First-principles data

CdZnSSe (P3m1) by GGA-PBEsol → cell volume (4 atoms) 93.95 Å³
Ag<sub>2</sub>PdBa (R-3m) by r²SCAN → cell volume (hexagonal axes, 12 atoms) 312.5 Å³, volume per atom 26.04 Å³
TiIrMgAl (F-43m) by r²SCAN → cell volume V (16 atoms) 239.9 Å³, volume per atom 14.99 Å³
Mg4LaSi3 (P4/mmm) by GGA-PBEsol → unit cell volume (8 atoms) 167.9 Å³
Na2CuPS4 (I-4) by GGA-PBEsol → unit cell volume 327.0 Å³, number of formula units Z 2, volume per atom 20.44 Å³
NaLi3TiS4 (P-43m) by PET-MAD-S 1.6 (machine-learned potential) → volume of the conventional unit cell 205.8 Å³, number of atoms in the cell 9, volume per atom 22.87 Å³
Al<sub>3</sub>Ga<sub>2</sub>Zr (P-4m2) by SevenNet-0 (machine-learned potential) → volume of the unit cell (Z = 1) 108.7 Å³, volume per atom 18.11 Å³
SnPtSe4 (P-3m1) by PBE+D3(BJ) → volume of the unit cell (Z = 1) 135.2 Å³
BaCuCrTe3 (P21/m) by r²SCAN → volume of the unit cell 346.0 Å³, number of formula units Z 2
SeO<sub>2</sub> (P2<sub>1</sub>2<sub>1</sub>2<sub>1</sub>) by r2SCAN+rVV10 → conventional cell volume (12 atoms) 183.1 Å³, volume per atom 15.26 Å³
In<sub>3</sub>Au<sub>3</sub>S<sub>3</sub>Te<sub>2</sub>Se (Cm) by PET-OMAD-S (machine-learned potential) → unit cell volume (24 atoms) 665.8 Å³
TiZrBa<sub>2</sub>O<sub>6</sub> (P4/mmm) by GGA-PBEsol → volume of the conventional unit cell 135.9 Å³, number of atoms in the cell 10
Ga2SeS (P3m1) by vdW-DF-cx → volume of the conventional unit cell 106.9 Å³, number of formula units Z 1
Ir3Pd2Ni3Si4 (Pm) by SevenNet-0 (machine-learned potential) → unit cell volume (12 atoms) 158.3 Å³
RePdAs (P-62m) by GGA-PBE → unit cell volume (Z = 3) 135.5 Å³, volume per atom 15.05 Å³
PtYGe (Pnma) by r²SCAN → unit cell volume (Z = 4) 232.4 Å³, volume per atom 19.37 Å³
MoPd4 (R-3m) by MACE-MPA-0 (machine-learned potential) → volume of the unit cell (hexagonal axes) 230.4 Å³, number of formula units Z 3
AlGa<sub>5</sub>N<sub>6</sub> (P3m1) by PET-OMAD-S+D3(BJ) (machine-learned potential) → volume of the unit cell 132.5 Å³, number of atoms in the cell 12
Fe2Co3Ag3 (P4mm) by SevenNet-0 (machine-learned potential) → unit cell volume 108.7 Å³, number of atoms in the cell 8, volume per atom 13.59 Å³
Al<sub>6</sub>ScLu (Fm-3m) by r²SCAN → unit cell volume (Z = 4) 561.0 Å³
Ca3MgF8 (Pm-3m) by LDA → volume of the unit cell (12 atoms) 143.2 Å³
Ga<sub>2</sub>InAs<sub>3</sub> (P3m1) by PET-OMat-S (machine-learned potential) → cell volume 154.7 Å³, number of atoms in the cell 6, volume per atom 25.78 Å³
BiSbS<sub>2</sub>Te (P2/m) by PET-OMAD-S+D3(BJ) (machine-learned potential) → unit cell volume (10 atoms) 255.6 Å³
HfGeN<sub>2</sub> (P-6m2) by GGA-PBEsol → conventional cell volume 49.03 Å³, number of atoms in the cell 4
NiGeO<sub>3</sub> (R-3) by rigid-ion Morse (force field) → cell volume V (hexagonal axes) 293.0 Å³, number of formula units Z 6
Ac<sub>3</sub>Pm<sub>2</sub>AsS<sub>3</sub> (P3m1) by r²SCAN → cell volume V 267.3 Å³, number of atoms in the cell 9
In<sub>2</sub>PSb (P2<sub>1</sub>/m) by GGA-PBEsol → volume of the unit cell 186.7 Å³, number of formula units Z 2
RuSr<sub>2</sub>BO<sub>6</sub> (Fm-3m) by SCAN+rVV10 (remark: not the ground state) → unit cell volume 412.5 Å³, number of formula units Z 4, volume per atom 10.31 Å³
V<sub>4</sub>ZrC<sub>4</sub> (I4/m) by GGA-PBEsol → cell volume V 188.6 Å³, number of atoms in the cell 18, volume per atom 10.48 Å³
Ga<sub>5</sub>PtEr (P4/mmm) by OFR2 → conventional cell volume (7 atoms) 124.8 Å³
KPbBr3 (Cmcm) by r2SCAN+rVV10 → volume of the conventional unit cell 677.8 Å³, number of formula units Z 4
Sn<sub>4</sub>GaCu<sub>3</sub>Sr<sub>2</sub> (P-4m2) by r²SCAN → unit-cell volume 227.2 Å³, number of formula units Z 1